First-principles data

crystal; space group; functional; result
LaPt2Zn; P63/mmc; DFT-PBEsol; "cell volume V 441.6 Å³; number of formula units Z 6"
MgTa3Fe8; P3m1; DFT (r2SCAN); "cell volume V (12 atoms) 161.2 Å³; volume per atom 13.43 Å³"
SnSbSe2S2; P-3m1; r2SCAN+rVV10; "cell volume V 298.7 Å³; number of atoms in the cell 12"
PbPmInBr6; P-31c; r2SCAN+rVV10; cell volume V (Z = 2) 672.8 Å³